First-principles data

rhombohedral CdInSbSe (space group R3m), free holes by HSE06+SOC => Seebeck coefficient at 600 K and a carrier concentration of 1e+18 cm⁻³ 127 μV/K, Seebeck coefficient at 600 K and a carrier concentration of 1e+19 cm⁻³ 237 μV/K, Seebeck coefficient at 600 K and a carrier concentration of 1e+20 cm⁻³ 103 μV/K
monoclinic Sr3PdCu (space group P21/m) by r2SCAN => magnitude of the Cu quadrupole coupling constant 19.0 MHz, highest ν_NQR(Cu) 9.62 MHz
trigonal BaLaCu2Si2 (space group P-3m1) by r2SCAN => 5p-projected electron count per Ba site in the occupied bands 6.0, barium 5p band centre (filled states only, Fermi level at zero) -13.48 eV, 5d-projected electron count per La site in the occupied bands 2.1, lanthanum 5d band centre (filled states only, Fermi level at zero) -2.34 eV, 4f-projected electron count per La site in the occupied bands 0.2, lanthanum 4f band centre (filled states only, Fermi level at zero) -1.42 eV
orthorhombic Sr3H5At (space group Cmcm) by r2SCAN => E_above_hull 23 meV per atom, density 4.74 g/cm^3, formation energy with SOC -0.802 eV/atom